With r2SCAN+rVV10, we obtain for the 119Sn nuclear gamma resonance (NGR) spectrum of Sr$_5$Sn$_2$Te$_2$ (Cmce) a tin isomer shift referenced to SnO$_2$ or CaSnO$_3$ of 1.84 mm/s, a ΔE$_Q$(Sn) of -1.89 mm/s, a tin electric field gradient (V$_{zz}$) of 22.8 ×10²¹ V/m² and a quadrupole asymmetry parameter for tin of 0.13.

Calculations on the 119Sn nuclear gamma resonance (NGR) spectrum of LiRuSn$_4$ (I4/mcm) with r2SCAN yield a tin isomer shift referenced to SnO$_2$ or CaSnO$_3$ of 2.11 mm/s, a ΔE$_Q$(Sn) of 1.15 mm/s, a tin electric field gradient (V$_{zz}$) of -12.9 ×10²¹ V/m² and a quadrupole asymmetry parameter for tin of 0.71.

With r2SCAN, we obtain for the 119Sn nuclear gamma resonance (NGR) spectrum of MgAg$_6$Sn$_2$ (P4$_2$/mnm) a tin isomer shift referenced to SnO$_2$ or CaSnO$_3$ of 2.05 mm/s, a ΔE$_Q$(Sn) of -0.30 mm/s, a tin electric field gradient (V$_{zz}$) of 3.66 ×10²¹ V/m² and a quadrupole asymmetry parameter for tin of 0.02.

Calculations on the 119Sn nuclear gamma resonance (NGR) spectrum of BaSrInSn (Amm2) with r2SCAN yield a tin isomer shift referenced to SnO$_2$ or CaSnO$_3$ of 1.94 mm/s, a ΔE$_Q$(Sn) of -0.74 mm/s, a tin electric field gradient (V$_{zz}$) of 8.32 ×10²¹ V/m² and a quadrupole asymmetry parameter for tin of 0.66.

With r2SCAN, we obtain for the 119Sn nuclear gamma resonance (NGR) spectrum of Nb$_6$RhSn (Pm$\bar{3}$) a tin isomer shift referenced to SnO$_2$ or CaSnO$_3$ of 1.45 mm/s and a ΔE$_Q$(Sn) of 0.00 mm/s.

Calculations on the 119Sn Mössbauer spectrum of In2Ga2Sn (C2/m) with r2SCAN yield a tin isomer shift referenced to SnO$_2$ or CaSnO$_3$ of 2.80 mm/s, a ΔE$_Q$(Sn) of -0.25 mm/s, a tin electric field gradient (V$_{zz}$) of 2.96 ×10²¹ V/m² and a quadrupole asymmetry parameter for tin of 0.44.

Calculations on the 119Sn nuclear gamma resonance (NGR) spectrum of Hf$_2$Cu$_2$Sn (P4/mbm) with r2SCAN yield a tin isomer shift referenced to SnO$_2$ or CaSnO$_3$ of 1.39 mm/s, a ΔE$_Q$(Sn) of -0.13 mm/s, a tin electric field gradient (V$_{zz}$) of 1.57 ×10²¹ V/m² and a quadrupole asymmetry parameter for tin of 0.00.

Calculations on the 119Sn nuclear gamma resonance (NGR) spectrum of Y$_3$RuIr$_2$In$_2$Sn (Amm2) with r2SCAN yield a tin isomer shift referenced to SnO$_2$ or CaSnO$_3$ of 1.67 mm/s, a ΔE$_Q$(Sn) of -0.42 mm/s, a tin electric field gradient (V$_{zz}$) of 4.87 ×10²¹ V/m² and a quadrupole asymmetry parameter for tin of 0.44.

With r2SCAN, we obtain for the 119Sn nuclear gamma resonance (NGR) spectrum of Pd$_4$SnSe$_8$ (F$\bar{4}$3m) a tin isomer shift referenced to SnO$_2$ or CaSnO$_3$ of 2.47 mm/s and a ΔE$_Q$(Sn) of 0.00 mm/s.

With r2SCAN+rVV10, we obtain for the 119Sn nuclear gamma resonance (NGR) spectrum of Rb$_2$SnSeS$_2$ (C2/m) a tin isomer shift referenced to SnO$_2$ or CaSnO$_3$ of 1.36 mm/s, a ΔE$_Q$(Sn) of 1.28 mm/s, a tin electric field gradient (V$_{zz}$) of -13.8 ×10²¹ V/m² and a quadrupole asymmetry parameter for tin of 0.84.

With r2SCAN+rVV10, we obtain for the 119Sn Mössbauer spectrum of CsSnBr3 (P4/mbm) a tin isomer shift referenced to SnO$_2$ or CaSnO$_3$ of 4.04 mm/s, a ΔE$_Q$(Sn) of -0.01 mm/s, a tin electric field gradient (V$_{zz}$) of 0.153 ×10²¹ V/m² and a quadrupole asymmetry parameter for tin of 0.00.

With r2SCAN, we obtain for the 119Sn nuclear gamma resonance (NGR) spectrum of Ac$_3$Al$_5$SnO$_{14}$ (P321) a tin isomer shift referenced to SnO$_2$ or CaSnO$_3$ of 0.05 mm/s, a ΔE$_Q$(Sn) of 0.30 mm/s, a tin electric field gradient (V$_{zz}$) of -3.60 ×10²¹ V/m² and a quadrupole asymmetry parameter for tin of 0.00.

Calculations on the 119Sn Mössbauer spectrum of TlSnCl3 (R-3) with r2SCAN+rVV10 yield a tin isomer shift referenced to SnO$_2$ or CaSnO$_3$ of 3.69 mm/s, a ΔE$_Q$(Sn) of 1.23 mm/s, a tin electric field gradient (V$_{zz}$) of -14.9 ×10²¹ V/m² and a quadrupole asymmetry parameter for tin of 0.00.

Calculations on the 119Sn nuclear gamma resonance (NGR) spectrum of BaPdSn$_2$Si (I4mm) with r2SCAN yield a tin isomer shift referenced to SnO$_2$ or CaSnO$_3$ of 2.22 mm/s, a ΔE$_Q$(Sn) of -1.39 mm/s, a tin electric field gradient (V$_{zz}$) of 15.7 ×10²¹ V/m² and a quadrupole asymmetry parameter for tin of 0.64.

With r2SCAN+rVV10, we obtain for the 119Sn Mössbauer spectrum of LaSnOTe2 (P4/nmm) a tin isomer shift referenced to SnO$_2$ or CaSnO$_3$ of 2.54 mm/s, a ΔE$_Q$(Sn) of 0.77 mm/s, a tin electric field gradient (V$_{zz}$) of -9.31 ×10²¹ V/m² and a quadrupole asymmetry parameter for tin of 0.00.

Calculations on the 119Sn nuclear gamma resonance (NGR) spectrum of MgZnSnF$_6$ (P312) with r2SCAN yield a tin isomer shift referenced to SnO$_2$ or CaSnO$_3$ of 4.63 mm/s, a ΔE$_Q$(Sn) of 0.15 mm/s, a tin electric field gradient (V$_{zz}$) of -1.83 ×10²¹ V/m² and a quadrupole asymmetry parameter for tin of 0.00.

Calculations on the 119Sn Mössbauer spectrum of Sr6Sn2ON (Fm-3m) with r2SCAN+rVV10 yield a tin isomer shift referenced to SnO$_2$ or CaSnO$_3$ of 1.83 mm/s and a ΔE$_Q$(Sn) of 0.00 mm/s.

With r2SCAN, we obtain for the 119Sn nuclear gamma resonance (NGR) spectrum of Y$_2$Ru$_2$Sn (C2/c) a tin isomer shift referenced to SnO$_2$ or CaSnO$_3$ of 1.64 mm/s, a ΔE$_Q$(Sn) of 1.18 mm/s, a tin electric field gradient (V$_{zz}$) of -14.2 ×10²¹ V/m² and a quadrupole asymmetry parameter for tin of 0.06.

Calculations on the 119Sn nuclear gamma resonance (NGR) spectrum of Sr$_2$Sn$_3$O$_8$ (P6$_3$mc) with r2SCAN yield a tin isomer shift referenced to SnO$_2$ or CaSnO$_3$ of 0.25 mm/s, a ΔE$_Q$(Sn) of -1.21 mm/s, a tin electric field gradient (V$_{zz}$) of 14.6 ×10²¹ V/m² and a quadrupole asymmetry parameter for tin of 0.17.

With r2SCAN+rVV10, we obtain for the 119Sn nuclear gamma resonance (NGR) spectrum of EuSnP (P4/nmm) a tin isomer shift referenced to SnO$_2$ or CaSnO$_3$ of 2.23 mm/s, a ΔE$_Q$(Sn) of 0.96 mm/s, a tin electric field gradient (V$_{zz}$) of -11.6 ×10²¹ V/m² and a quadrupole asymmetry parameter for tin of 0.00.

Calculations on the 119Sn Mössbauer spectrum of Tl2InSnBr5 (Cmc21) with r2SCAN+rVV10 yield a tin isomer shift referenced to SnO$_2$ or CaSnO$_3$ of 4.19 mm/s, a ΔE$_Q$(Sn) of 0.18 mm/s, a tin electric field gradient (V$_{zz}$) of -2.15 ×10²¹ V/m² and a quadrupole asymmetry parameter for tin of 0.25.